DFT results

VRu2Zn (space group P4/mmm), -1.5% uniaxial strain along [110] by r2SCAN => frequency of the lowest Γ-point optical mode (negative values denote imaginary frequencies) 70.46 cm-1
PdAgNiSn$_2$ (space group P3m1, #156) by SevenNet-0 (machine-learned potential) => frequency of the lowest Γ-point optical mode (negative values denote imaginary frequencies) 42.87 cm-1
TaMoPt$_2$Al$_4$ (space group Pmmm, #47) by PBEsol => frequency of the lowest Γ-point optical mode (negative values denote imaginary frequencies) 76.41 cm-1
BaSrGe$_2$O$_6$ (space group Fm$\bar{3}$m, #225) by MACE-MPA-0 (machine-learned potential) => frequency of the lowest Γ-point optical mode (negative values denote imaginary frequencies) 95.36 cm-1